## KMgBi [P4/nmm], elements: metals
r2SCAN+rVV10 results
E_form of the lowest-energy stoichiometric antisite pair: 2.75 eV

## monoclinic Sc₃Se₂Si [C2/c]
r2SCAN+rVV10 results
E_form of the lowest-energy stoichiometric antisite pair: 6.10 eV

## orthorhombic Cu₂O₇ThTi₂ [Cmcm], elements: metals
HSE06 results
E_form of the lowest-energy stoichiometric antisite pair: 2.98 eV